First-principles data

Formula, Symmetry, Functional, Bulk modulus [GPa]
NiAu3, P4/mmm, r2SCAN meta-GGA, 162
Sc8PdAg2, C2/m, r2SCAN meta-GGA, 74